Simulation summary

LaIrRhPt3 in Imma; r²SCAN; cell volume per atom: 18 A^3/atom
Tl2MnSnF6 in R-3; r²SCAN+U; AFM–PM transition temperature T_N: 4.7 K; mean-field transition temperature T_MF: 6.2 K; Curie–Weiss temperature: -8.2 K; magnon bandwidth: 0.74 meV